Calculated properties

According to DFT (r2SCAN), hexagonal Sm5Si3C in P63/mcm, #193 has a Sm-5d N(E_F) per eV per Sm atom of 0.80, a Si-3p N(E_F) per eV per Si atom of 0.83 and a C-2p N(E_F) per eV per C atom of 0.91.